{"compound": "Ge2LiN3", "space_group": "Cmc2_1, no. 36", "method": "AFQMC on cohesion (with the RPA's size correction)", "auxiliary-field QMC cohesive energy E_coh [eV/atom]": 4.515, "proportion of the cohesion energy arising from correlation effects [%]": 48}
{"compound": "NS3Y4", "space_group": "I4/mmm, no. 139", "method": "r2SCAN", "⟨q_Bader⟩(Y) [e]": 1.76, "⟨q_Bader⟩(N) [e]": -2.03, "⟨q_Bader⟩(S) [e]": -1.67}
{"compound": "Fm-3m MgO(100) on F-43m AlAs(100), fit 2", "method": "r2SCAN+rVV10", "ideal work of separation (W_sep) [J/m²]": 1.05, "shortest nearest-neighbor distance across the interface [Å]": 1.83, "interface dipole potential [eV]": -2.56}
{"compound": "FeMnNi6", "space_group": "P4/mmm, no. 123", "method": "r2SCAN", "density [g/cm^3]": 8.74, "formation energy with respect to competing phases [meV/atom]": -2, "E_coh per atom [eV/atom]": 4.64, "density of states at the Fermi energy [per eV per atom]": 0.42}
{"compound": "face-centered cubic Pt (111) grown on hexagonal LaCu2 (10-11), fit 3", "method": "r2SCAN+rVV10", "ideal work of separation (W_sep) [J/m²]": 4.00, "shortest nearest-neighbor distance across the interface [Å]": 2.42, "contact potential difference V_CPD [eV]": 2.62}
{"compound": "Al2CoFeNi2", "space_group": "P-3m1, no. 164", "method": "r2SCAN", "shear modulus of elasticity [GPa]": 81.9, "tensile modulus [GPa]": 212}
{"compound": "Nb2TaSiGe5", "space_group": "C2", "system": "+2.4% biaxial strain in the (001) plane, other dimensions held", "method": "r2SCAN", "avg. NN distance r_NN [Å]": 2.650, "shortest Nb nearest-neighbour distance [Å]": 2.655, "largest Nb–ligand distance in the first coordination shell [Å]": 2.961}
{"compound": "ScTe", "space_group": "P-6m2, no. 187", "method": "r2SCAN+rVV10", "density of electronic states at ε_F [per eV per atom]": 0.32}